Formula & Space group & Theory & Formation energy [eV/atom] \\
\hline
MgAl₂Se₄ & R3̄m, no. 166 & rev-vdW-DF2 & -0.99 \\